crystal & symmetry & functional & remark & result \\
\hline
Au3Bi4Cu & P2/m, no. 10 & PBEsol & - & volume of the conventional unit cell 192.8 Å³; number of formula units Z 1 \\
HfMo2N4Ti & P2/m, no. 10 & r²SCAN & - & conventional cell volume (8 atoms) 82.94 Å³ \\
AlCuF6 & P-3, no. 147 & PBEsol & doubtful & unit-cell volume (24 atoms) 267.2 Å³ \\
Al2Fe6Si3Sn & P3m1, no. 156 & PBE & - & cell volume 169.8 Å³; number of atoms in the cell 12 \\
As3LuW & R-3c, no. 167 & PBEsol & - & volume of the unit cell (hexagonal axes) 621.3 Å³; number of atoms in the cell 30; volume per atom 20.71 Å³ \\
1T-zirconium diselenide & - & rev-vdW-DF2 & - & volume of the unit cell (3 atoms) 75.45 Å³ \\
LaAu2Ag2 & I4/mmm & HSE06 & - & cell volume (10 atoms) 224.2 Å³; volume per atom 22.42 Å³ \\
LiScSeTe & P3m1, no. 156 & r2SCAN+rVV10 & - & cell volume 100.9 Å³; number of atoms in the cell 4; volume per atom 25.22 Å³ \\
BaO6PbTi2 & I4mm, no. 107 & revTPSS & - & cell volume (20 atoms) 252.4 Å³; volume per atom 12.62 Å³ \\
Li2NpSe3 & Cmmm, no. 65 & r²SCAN & - & conventional cell volume 296.9 Å³; number of formula units Z 2 \\
GaHf3In2Ru6 & Immm, no. 71 & r2SCAN+SOC & - & cell volume 386.0 Å³; number of atoms in the cell 24 \\
F6K2LuNa & I4/m, no. 87 & SevenNet-0+D3(BJ) (machine-learned potential) & - & volume of the unit cell 321.9 Å³; number of formula units Z 2; volume per atom 16.09 Å³ \\
Bi2ClO4Y & P4/mmm, no. 123 & r²SCAN & - & unit cell volume 133.8 Å³; number of formula units Z 1 \\
Laves phase Bi2K & - & optB88-vdW & - & volume of the unit cell (24 atoms) 897.5 Å³ \\
CaCuSb & P63/mmc, no. 194 & MS0 & - & cell volume (6 atoms) 140.0 Å³; volume per atom 23.34 Å³ \\
CrNbS4 & P-6m2, no. 187 & rVV10 & doubtful & volume of the conventional unit cell (6 atoms) 110.4 Å³ \\